Calculated properties

r2SCAN with HSE06 band edges run on magnesium boronitride (space group #123), B vacancy defect, in the growth that favours it most (remark: further charges may be stable) finished: formation energy E_f of the defect with charge +1 for a Fermi level at the top of the valence band = 3.50 eV, formation energy E_f of the defect with charge -1 for a Fermi level at the top of the valence band = 3.77 eV, formation energy E_f of the defect with charge -2 for a Fermi level at the top of the valence band = 4.76 eV, formation energy E_f of the defect with charge -3 for a Fermi level at the top of the valence band = 6.26 eV
BEEF-vdW run on Al4Fe5Si (space group #123) finished: near-Fermi-level density of states (DOS, window half-width ≈ 0.2 eV) = 0.982 states/eV per atom, degree of spin polarisation around EF = -59.37 %, largest atomic spin magnetic moment = 0.729 μ_B
DFT-r2SCAN run on Zr3SnO8 (space group P2) finished: calculated smallest valence-to-conduction band separation at the same k-point = 4.28 eV
DFT-r2SCAN run on TaBi6O12 (space group #148) finished: avg. Bader vol. (Bi) = 18.4 Å³, avg. Bader vol. (Ta) = 9.2 Å³, avg. Bader vol. (O) = 14.3 Å³
DFT-r2SCAN run on GaZn2Mg (space group #63) finished: formation enthalpy = -0.09 eV/atom
MGGAC run on CoIrTi4 (space group #123), +3.6% shear strain between [100] and [001] (remark: doubtful) finished: largest atomic spin magnetic moment = 1.211 μ_B
r2SCAN+rVV10 run on film of Cd(10-11) [P6_3/mmc] on CoO(100) [Fm-3m] finished: d_min (film–substrate) = 2.49 Å, interface dipole potential step ΔV = 0.54 eV
DFT-PBEsol run on RbMnCl3 (space group P4/mbm), spins 120° spiral finished: largest atomic spin magnetic moment = 4.403 μ_B, energy difference ΔE with respect to the FM-initialised solution = -39.10 meV per Mn atom; vs lab value: RbMnCl3 (phase not stated): ordered moment = 4.2 μB (for Mn, 4.2 K, from (102) magnetic line, neutron diffraction)
DFT-r2SCAN run on NiMoV2 (space group #123) finished: shortest V–Mo bond length = 2.58 Å, shortest V–Ni bond length = 2.58 Å
DFT-r2SCAN run on SnNb2Ta (space group #63) finished: net spin moment = 0.00 μB/atom
DFT-r2SCAN run on WVAs4 (space group #8) finished: local magnetic moment on V = 0.67 μ_B, local magnetic moment on W = 0.12 μ_B
the study of a defect in DD-RSH-CAM (with r2SCAN's lattice and size correction) run on Be2SeS (space group #122), P dopant on a S site finished: depth of the defect donor level below the conduction band edge (DD-RSH-CAM functional) = 3.66 eV, EA − E_VBM of the defect (DD-RSH-CAM) = 1.36 eV, DD-RSH-CAM depth of the defect's deepest level from the nearer band edge = 1.36 eV
vdW-DF-C09 run on WNb3S7Te (space group Pm), +1.2% biaxial strain in the (001) plane finished: near-Fermi-level density of states (DOS, window half-width ≈ 0.4 eV) = 0.604 states/eV per atom
DFT-r2SCAN run on ZnAg2Ca (space group #63) finished: volume per atom = 21.5 Å3/atom
r2SCAN+SOC run on AgCaSeF (space group #129) finished: conductivity-to-relaxation-time ratio (undoped, a direction, 900 K) = 0.00088 ×10¹⁸ per Ω m s, intrinsic σ/τ along c at 900 K = 0.00043 ×10¹⁸ per Ω m s
r2SCAN+rVV10 run on Au2Li2RbSb2 (space group #166) finished: spectral width of the hyperbolic regime = 0.38 eV, average interband ε₂ between 800 and 2500 nm = 9.2
r2SCAN+rVV10 run on C16H4N4Cl4 (space group #2) finished: density of states effective mass for electrons = 5.0 m0, effective density of states at the conduction band edge at 300 K = 2.8e+20 cm^-3, energy separation to the next conduction band = 1.03 eV, effective hole mass = 1.5 m0, hole DOS effective mass = 5.0 m0, VB effective density of states at 300 K = 2.8e+20 cm^-3
HSE06+SOC run on Zn2CdMg2S5 (space group #119), holes finished: thermopower S with 1e+18 carriers/cm³ at 600 K = 719 μV K⁻¹, thermopower S with 1e+19 carriers/cm³ at 600 K = 520 μV K⁻¹, thermopower S with 1e+20 carriers/cm³ at 600 K = 324 μV K⁻¹, thermopower S with 1e+21 carriers/cm³ at 600 K = 146 μV K⁻¹
MS2 run on Ti2CuAl5 (space group Cmmm) finished: near-Fermi-level density of states (DOS, window half-width ≈ 0.2 eV) = 0.329 states/eV per atom
DFT-r2SCAN run on Ru2GdSiC (space group #63) finished: elastic modulus c11 = 250 GPa, elastic modulus c12 = 145 GPa, elastic modulus c13 = 141 GPa, elastic modulus c22 = 363 GPa, elastic modulus c23 = 125 GPa, elastic modulus c33 = 313 GPa
MACE-MPA-0 (machine-learned potential) run on Ba2SnTe3 (space group C2/c), -1.5% biaxial strain in the (001) plane finished: volume per atom = 40.5 Å3/atom
DFT-HSE06 run on CdAg2SiTe4 (space group #121), antisite Cd on the Ag sublattice finished: transition level ε(0/+) measured from the VBM = 1.10 eV, transition level ε(0/+) measured down from the CBM = 0.01 eV
r2SCAN+rVV10 run on MgMnGa4Se8 (space group P-4), (102) surface, ending in MnGa2Se3 over Se and, on the other side, ending in Se over MgGa2Se3 finished: mean surface energy γ = 0.66 J m-2, occupied surface-state energy relative to the VBM = 0.58 eV, azimuthally averaged mean surface stress (tensile > 0) = 0.1 N/m
DFT-r2SCAN run on GaRh5Ca2P2 (space group #127) finished: magnitude of e²qQ/h at the Ga site = 10.5 MHz, max. NQR freq. (Ga) = 5.23 MHz, P-site Vzz = -1.00 ×10²¹ V/m², ηQ(P) = 0.15